When Mg2TeS (Cm) is calculated with DFT-r2SCAN, the maximum phonon frequency at Γ (simulation cell) is 333.4 1/cm and the ΔH_mix relative to MgTe (P63mc) and MgS (P63mc) is 55.77 meV/atom.
When vacancy-ordered double perovskite Rb2SnCl6 is calculated with DFT-PBEsol, the maximum phonon frequency at Γ (simulation cell) is 300.0 1/cm.
When Cs5HBr3F (Cm, #8) is calculated with DFT-r2SCAN, the maximum phonon frequency at Γ (simulation cell) is 516.6 1/cm and the ΔH_mix relative to Cs5HF4 (C2/m) and Cs5HBr4 (C2/m) is 27.78 meV/atom.
When BeZn3Se4 (beryllium zinc selenide) (P-43m, #215) is calculated with DFT-PBEsol, the maximum phonon frequency at Γ (simulation cell) is 459.9 1/cm and the ΔH_mix relative to ZnSe (F-43m) and BeSe (F-43m) is 15.54 meV/atom.